{"compound": "cubic Ti₆Ir₇Al₁₆", "space_group": "Fm3̄m, No. 225", "method": "DFT (r2SCAN)", "remark": "In frozen waves, with the same functional and other k-points, the mode nearest to the one at 84i cm⁻¹ lies at 71i, so that frequency is doubtful", "B [GPa]": 166}